Computed values

At the r2SCAN level, YbHf2H7 (I4mm) shows a CIELAB lightness L* of 70, a CIELAB red-green coordinate a* of 1, a b* of 4 and a chroma C* of 4.

According to r2SCAN, orthorhombic ThCu3Al2 (Cmmm) has a CIELAB lightness L* of 82, a CIELAB red-green coordinate a* of -1, a b* of 1 and a chroma C* of 2.

According to r2SCAN, tetragonal Hf5BN4 (I4/m) has a CIELAB lightness L* of 70, a CIELAB red-green coordinate a* of 17, a b* of 21 and a chroma C* of 28.

According to r²SCAN+rVV10, InSn2Sb (I-42d) has a CIELAB lightness L* of 73, a CIELAB red-green coordinate a* of 0.00, a b* of 0.00 and a chroma C* of 0.00.

According to r2SCAN, orthorhombic Mg6NiPt5 (Cmmm) has a CIELAB lightness L* of 83, a CIELAB red-green coordinate a* of 0.00, a b* of 2 and a chroma C* of 2.

According to r2SCAN, orthorhombic Mg2Ag7 (Cmcm) has a CIELAB lightness L* of 96, a CIELAB red-green coordinate a* of -2, a b* of 5 and a chroma C* of 6.

At the r2SCAN level, orthorhombic NpSiH (Cmcm) shows a CIELAB lightness L* of 71, a CIELAB red-green coordinate a* of 3, a b* of 1 and a chroma C* of 3.

According to r2SCAN, ScFe2C2 (Fddd) has a CIELAB lightness L* of 76, a CIELAB red-green coordinate a* of -2, a b* of 3 and a chroma C* of 4.